DFT results

At the r2SCAN+rVV10 level, Cr4VTe8 [P-3m1] shows a net spin moment of 1.04 μ_B/atom.

According to r2SCAN+U, rhombohedral CsCeCo2F8 [R-3] has a net spin moment of 0.00 μ_B/atom.

According to r²SCAN, orthorhombic La11Al12O35 [Amm2] has a net spin moment of 0.00 μ_B/atom.

According to r²SCAN, GaTiN [P4/mmm] has a net spin moment of 0.00 μ_B/atom.